Task: estimate the r2SCAN+rVV10 result for P63/mmc K3As(0001) on P3121 GaPO4(0001).
Answer: work of separation W_sep 2.03 J/m², minimum atom–atom distance between film and substrate 2.30 Å and interfacial dipole shift -2.63 eV

Q: What does r2SCAN+rVV10 give for orthorhombic Y₃TaO₇(110) covered by tetragonal ZrO₂(101)?
A: The work of separation W_sep is 3.14 J/m², the minimum atom–atom distance between film and substrate is 2.01 Å and the interfacial dipole shift is 0.411 eV.

Task: estimate the r2SCAN+rVV10 result for D022 NbGa₃(112) covered by tetragonal CoPt(001), fit 2.
Answer: work of separation W_sep 4.06 J/m², minimum atom–atom distance between film and substrate 2.45 Å and contact potential difference Φ(film) − Φ(substrate) 0.137 eV

Task: estimate the r2SCAN+rVV10 result for cubic LaMg(110) covered by cubic Co₂MnSi(110).
Answer: work of separation W_sep 2.55 J/m², minimum atom–atom distance between film and substrate 2.60 Å and contact potential difference Φ(film) − Φ(substrate) 1.40 eV

Q: What does r2SCAN+rVV10 give for Fm-3m NaCl(110) on P21/c Sr2B2O5(001)?
A: The work of separation W_sep is 0.842 J/m², the minimum atom–atom distance between film and substrate is 2.21 Å and the interfacial dipole shift is 0.255 eV.

Task: estimate the r2SCAN+rVV10 result for hexagonal AlN(101̄0) covered by orthorhombic CsS(010).
Answer: work of separation W_sep 0.882 J/m², minimum atom–atom distance between film and substrate 2.54 Å and interfacial dipole shift -1.58 eV

Task: estimate the r2SCAN+rVV10 result for cubic PbS(111) covered by α-Ti₃SiC₂(0001) (remark: this method failed a lab check: work of separation).
Answer: work of separation W_sep 3.54 J/m²

Task: estimate the r2SCAN+rVV10 result for the VC(001)–Os(0001) interface.
Answer: work of separation W_sep 3.27 J/m², Wad (capped at 2γ_metal) 3.27 J/m², Young's contact angle 95.9 ° and metal–substrate distance 1.62 Å

Task: estimate the r2SCAN+rVV10 result for P63/mmc Mg(0001) on P63/mmc WS2(0001) (remark: this method failed a lab check: work of separation).
Answer: work of separation W_sep 0.533 J/m²

Task: estimate the r2SCAN+rVV10 result for cubic CaS(100) covered by hexagonal Re(0001), fit 2 (remark: this method failed a lab check: work of separation).
Answer: work of separation W_sep 1.32 J/m²

Task: estimate the r2SCAN+rVV10 result for monoclinic MgGeO₃(110) covered by tetragonal Dy₂O₂Te(103).
Answer: work of separation W_sep 1.31 J/m², minimum atom–atom distance between film and substrate 1.99 Å and interfacial dipole shift -0.111 eV

Q: What does r2SCAN+rVV10 give for the Ta₂O₅(100)–Na(110) interface (remark: this method failed its lab check)?
A: The work of separation W_sep is 1.02 J/m², the Wad (capped at 2γ_metal) is 0.53 J/m² and the Young's contact angle is 0 °.